Simulation summary

Within hybrid DFT (HSE06), Br6Se4Sr (P-1, triclinic) is found to have a calculated E_gap of 2.4 eV.

Cl3FFe2 (C2/m, monoclinic) was studied in hybrid DFT (HSE06), where its max. abs. magnetic moment per Fe atom (within atomic spheres) equals 3.50 μ_B and its max. abs. magnetic moment per F atom (within atomic spheres) equals 0.10 μ_B.

Within r2SCAN+U+rVV10, Cl8NaV3 (R-3m, rhombohedral) is found to have a mean atoms-in-molecules (AIM) basin volume for Na of 8.0 Å³, a mean atoms-in-molecules (AIM) basin volume for V of 10.7 Å³ and a mean atoms-in-molecules (AIM) basin volume for Cl of 28.2 Å³.

In2O3 (C2/m, monoclinic) (under 8 GPa) was studied in DFT-PBEsol, where its conduction-band effective mass equals 0.14 mₑ. In experiments on In2O3 (Ia-3) at ambient pressure, the electron mass is 0.3 m_e (density-of-states).